Simulation summary

Q: What does r2SCAN + SOC give for electron carriers in tetragonal Ba2TbNbO6 (barium terbium niobium oxide) [I4/m]?
A: The 600 K Seebeck coefficient when doped to 1e+18 carriers per cubic centimeter is -730 uV/K, the 600 K Seebeck coefficient when doped to 1e+19 carriers per cubic centimeter is -531 uV/K, the 600 K Seebeck coefficient when doped to 1e+20 carriers per cubic centimeter is -334 uV/K and the 600 K Seebeck coefficient when doped to 1e+21 carriers per cubic centimeter is -144 uV/K.

Task: estimate the HSE06 + SOC result for electron carriers in trigonal Ba4Nb2O9 (barium niobium oxide) [P-3m1].
Answer: 600 K Seebeck coefficient when doped to 1e+18 carriers per cubic centimeter -731 uV/K, 600 K Seebeck coefficient when doped to 1e+19 carriers per cubic centimeter -533 uV/K, 600 K Seebeck coefficient when doped to 1e+20 carriers per cubic centimeter -336 uV/K and 600 K Seebeck coefficient when doped to 1e+21 carriers per cubic centimeter -143 uV/K